Li6BN3 in No. 176 | r2SCAN meta-GGA | volume of the conventional unit cell 161.8 Å³ | number of formula units Z 2
BaPd2Ga2 in C2/c | r2SCAN meta-GGA | unit cell volume (Z = 4) 449.6 Å³
Ba2MnTcO6 in No. 164 | r2SCAN+U | conventional cell volume 143.9 Å³ | number of atoms in the cell 10
SrCuBr4 in I4/mcm | HSEsol | unit cell volume 687.0 Å³ | number of formula units Z 4 | volume per atom 28.63 Å³
Ga3AlN3As in No. 156 | BLYP | unit cell volume (8 atoms) 118.4 Å³
C4HN5 in No. 14 | PET-OMAD-S+D3(BJ) (machine-learned potential) | conventional cell volume (40 atoms) 481.1 Å³
Ge4C in No. 160 | MACE-MPA-0 (machine-learned potential) | unit-cell volume (hexagonal axes) 548.6 Å³ | number of atoms in the cell 30
TiNBr (titanium nitride bromide) in No. 166 | r2SCAN+D3(BJ) | unit cell volume (hexagonal axes, Z = 6) 289.1 Å³
SiGe in No. 164 | r2SCAN meta-GGA | volume of the unit cell 85.38 Å³ | number of formula units Z 2
RuRh2Ni3Al6 in Pmm2 | GGA-PBEsol | unit cell volume (Z = 1) 150.2 Å³
Sn3SiO8 in No. 47 | SevenNet-0 (machine-learned potential) | unit cell volume 137.5 Å³ | number of atoms in the cell 12
Na3SiS3 in P21/c | r2SCAN meta-GGA | volume of the conventional unit cell 605.9 Å³ | number of formula units Z 4 | volume per atom 21.64 Å³
Sr2S in No. 164 | GGA-PBE | cell volume 111.9 Å³ | number of atoms in the cell 3 | volume per atom 37.29 Å³
CsCl-type ScRh | revPBE | volume of the conventional unit cell (Z = 1) 34.30 Å³
SiTe2 (silicon ditelluride) in No. 164 | DFT-LDA | unit cell volume 78.03 Å³ | number of atoms in the cell 3 | volume per atom 26.01 Å³
BaCaSe2 in No. 166 | r2SCAN+rVV10 | unit cell volume (hexagonal axes) 368.2 Å³ | number of formula units Z 3 | volume per atom 30.68 Å³
hexagonal URe2 | MACE-MPA-0 (machine-learned potential) | volume of the conventional unit cell 217.6 Å³ | number of atoms in the cell 12 | volume per atom 18.13 Å³
BaSr7Ca4 in No. 8 | r2SCAN meta-GGA | conventional cell volume (24 atoms) 1265 Å³ | volume per atom 52.69 Å³
HfAg4Zn5 in No. 123 | PET-MAD-S 1.6 (machine-learned potential) | cell volume V 159.6 Å³ | number of atoms in the cell 10 | volume per atom 15.96 Å³
AgCu2AsSe4 in No. 121 | SevenNet-l3i5 (machine-learned potential) | cell volume 376.7 Å³ | number of atoms in the cell 16
In2AlN2As in Cm | r2SCAN-L | unit-cell volume (Z = 2) 203.7 Å³
Pb2ZrNbO6 in No. 225 | GGA-PBE | unit cell volume (Z = 4) 562.5 Å³
Sn5Ge4Si in No. 44 | HSE06 hybrid DFT | unit cell volume (20 atoms) 566.8 Å³
PtInSn in No. 216 | r2SCAN meta-GGA | volume of the conventional unit cell (12 atoms) 266.6 Å³ | volume per atom 22.21 Å³
Ba2SiSe3S in No. 4 | r2SCAN meta-GGA | volume of the conventional unit cell (Z = 2) 419.0 Å³
Cs2S6O19 in No. 2 | r2SCAN+rVV10 | cell volume V 850.5 Å³ | number of formula units Z 2 | volume per atom 15.75 Å³
MgCuGa in P-62m | GGA-PBEsol | unit cell volume 142.4 Å³ | number of formula units Z 3 | volume per atom 15.83 Å³
SnWS3Se in No. 156 | DFT-LDA | volume of the unit cell (6 atoms) 119.4 Å³ | volume per atom 19.89 Å³
Cs2LiIrBr6 in No. 164 | r2SCAN meta-GGA | conventional cell volume (10 atoms) 319.7 Å³
ScYPtGa in No. 38 | r2SCAN+SOC | cell volume V 168.3 Å³ | number of formula units Z 2
Ca3Au4Ge4 in No. 71 | r2SCAN meta-GGA | unit cell volume 477.0 Å³ | number of atoms in the cell 22
Sn2CSiO8 in No. 65 | MACE-MPA-0 (machine-learned potential) | unit cell volume 281.6 Å³ | number of atoms in the cell 24